DFT results

## BaAg2SnTeS2Se [P1]
MS1 results
volume of the unit cell (8 atoms): 234.2 Å³
volume per atom: 29.28 Å³

## MnVAs$_2$ [P$\bar{3}$m1, trigonal]
SevenNet-0 (machine-learned potential) results
volume of the unit cell: 64.52 Å³
number of atoms in the cell: 4

## beta-Mg2P2O7 [C2/m]
HSE06 results
volume of the unit cell (22 atoms): 234.0 Å³

## MgCd$_3$Se$_2$Te$_2$ [Amm2, orthorhombic]
r2SCAN+D4 results
volume of the unit cell: 496.7 Å³
number of atoms in the cell: 16

## La [I4/mmm, tetragonal]
PET-OMat-S (machine-learned potential) results
volume of the unit cell (2 atoms): 74.74 Å³

## CrPd$_{12}$Sn$_3$ [P4/mmm, tetragonal]
SevenNet-l3i5 (machine-learned potential) results
volume of the unit cell (Z = 1): 259.3 Å³

## Nb$_4$Mo [P$\bar{1}$, triclinic]
r²SCAN results
volume of the unit cell (5 atoms): 87.37 Å³

## W$_4$Te$_{11}$SeO$_{48}$ [P$\bar{1}$, triclinic]
r2SCANh results
volume of the unit cell: 736.6 Å³
number of formula units Z: 1